DFT results

tetragonal Bi2SrNa in P4/nmm was studied in r²SCAN+rVV10, where its volume of the conventional unit cell equals 269.9 Å³, its number of formula units Z equals 2 and its volume per atom equals 33.74 Å³.